Simulation summary

Task: estimate the r²SCAN+rVV10 result for Sr3BiP [No. 14].
Answer: conventional cell volume 696.6 Å³, number of formula units Z 4 and volume per atom 34.83 Å³

Task: estimate the r²SCAN result for Sr2Pd3AsP2 [No. 71].
Answer: unit cell volume 632.3 Å³, number of atoms in the cell 32 and volume per atom 19.76 Å³

Q: What does vdW-DF3-opt2 give for MgGa8 [No. 139]?
A: The unit cell volume (18 atoms) is 332.7 Å³.

Q: What does r²SCAN give for PbCuO3 [No. 9]?
A: The unit cell volume is 240.4 Å³, the number of formula units Z is 4 and the volume per atom is 12.02 Å³.